Simulation summary

Calculations on Sr4Cu6F19 [I23] with r2SCAN+U yield a net magnetic moment μ of 0.2 μB per atom.

Calculations on CeCuS2 [P2_1/c] with r2SCAN (remark: the magnetic order is undecided) yield a net magnetic moment μ of 0.2 μB per atom.

With r2SCAN, we obtain for Nb20Co3Pt6Al [Pm] (remark: the magnetic order is undecided) a net magnetic moment μ of 0.0 μB per atom.

With r2SCAN, we obtain for V7Rh6 [R-3m] a net magnetic moment μ of 0.0 μB per atom.